Simulation summary

Q: What does HSE06 + spin-orbit coupling give for orthorhombic copper germanium selenide?
A: The hole effective mass along the heaviest direction is 4.6 mₑ, the hole DOS mass mdh is 0.56 mₑ and the valence-band effective DOS at room temperature is 1.1e+19 cm^-3.
When Cu2GeSe3 (Imm2) is measured, the hole mass is 0.4 m_e.